When Sr3LaAgMn2O9 in Cc, monoclinic is calculated with r²SCAN+U (remark: the magnetic order is undecided), the total magnetization per formula unit is 3.46 Bohr magnetons. When Ni3Co in P63/mmc, hexagonal is calculated with LDA, the total magnetic moment per formula unit is 3.54 μB. When 1T-vanadium(IV) telluride in P-3m1, trigonal is calculated with rev-vdW-DF2 (remark: other calculations of this phase find no net moment), the magnetic moment per formula unit is 0.76 μB. When Cr2O3Cl3 in Cc is calculated with r²SCAN+rVV10, the total magnetic moment is 0.00 μB per formula unit. We ran optPBE-vdW on Na5Co2S4Br in I4mm, tetragonal and found that its total magnetic moment is 0.00 μB/formula unit. When lead sulphide in I41/amd, tetragonal is calculated with r²SCAN+rVV10, the net magnetic moment is 0.00 μB/formula unit. We ran r²SCAN+rVV10 on TlTcBr6 in C2/m, monoclinic and found that its total magnetic moment per formula unit is 0.00 μB. We ran r2SCAN on CoSc2S4 in Fd-3m, cubic and found that its net magnetic moment is 0.00 μB per formula unit.